DFT-r2SCAN gives La10Sn3Ge3 (P-62m, hexagonal) a N(E_F) of 0.68 per eV per atom. DFT-r2SCAN predicts that BiRhTe (P21/c, monoclinic) has a N(E_F) of 0.23 per eV per atom. r²SCAN+rVV10 gives Co2SbTe2 (P63/mmc, hexagonal) a N(E_F) of 0.50 per eV per atom. DFT-r2SCAN predicts that Ca2MgZn (Cmcm) has a N(E_F) of 0.71 per eV per atom. DFT-r2SCAN gives Fe3PdN (Pm-3m, cubic) a N(E_F) of 0.66 per eV per atom. DFT-r2SCAN gives MnPd5Zn2 (I4/mmm, tetragonal) a N(E_F) of 0.20 per eV per atom. DFT-r2SCAN gives Ca5Zn2Ga (I4/mcm, tetragonal) a N(E_F) of 0.59 per eV per atom. DFT-r2SCAN predicts that Zn2InGa2 (P4/mbm, tetragonal) has a N(E_F) of 0.39 per eV per atom. DFT-r2SCAN gives Cu11Ga3 (Amm2, orthorhombic) a N(E_F) of 0.30 per eV per atom. DFT-r2SCAN predicts that Y6Rh2Al (Immm, orthorhombic) has a N(E_F) of 0.73 per eV per atom. DFT-r2SCAN gives Rh3InSnSe2 (R-3m, rhombohedral) a N(E_F) of 0.20 per eV per atom. DFT-r2SCAN gives Mg3Pd4Sn (I4/mmm, tetragonal) a N(E_F) of 0.36 per eV per atom. DFT-r2SCAN gives Sr2Pt4GeSi3 (P-4m2) a N(E_F) of 0.41 per eV per atom. r²SCAN+rVV10 predicts that Ba5Sb2P (C2/c, monoclinic) has a N(E_F) of 0.038 per eV per atom. DFT-r2SCAN predicts that HfPd8Zn2 (C2/m, monoclinic) has a N(E_F) of 0.50 per eV per atom. DFT-r2SCAN predicts that Sc2VCo3 (R-3m, rhombohedral) has a N(E_F) of 0.67 per eV per atom.